Compound; Space group; Functional; Result
zinc oxide (ZnO); F-43m, #216; rigid-ion Morse (force field); "unit cell volume 93.25 Å³; number of formula units Z 4"
NaLiV2O6; C2/c, #15; MACE-MPA-0 (machine-learned potential); "volume of the conventional unit cell 582.5 Å³; number of formula units Z 4"